{"compound": "Fe5Ni4", "space_group": "I4/mmm", "method": "r²SCAN+DMFT at 600 K with a fixed double counting, paramagnetic, with an assumed rate for phonons", "ρ(T = 600 K) calculated within DMFT [μΩ·cm]": 70, "paramagnetic DMFT Seebeck coefficient at 600 K [μV/K]": 2}